According to GGA-PBE, Cu$_2$Mn$_2$AsSb (P4mm) (remark: not the ground state) has a volume of the conventional unit cell (6 atoms) of 91.48 Å³. At the r²SCAN level, Pb2MgWO6 (Pa-3) shows a volume of the conventional unit cell of 511.6 Å³ and a number of atoms in the cell of 40. According to PET-MAD-S 1.6 (machine-learned potential), Cs$_3$Rb$_3$H$_3$BrCl$_2$ (Cm) has a volume of the conventional unit cell (24 atoms) of 850.7 Å³. According to TM, Os3Al (Fm-3m) has a volume of the conventional unit cell (Z = 4) of 223.2 Å³.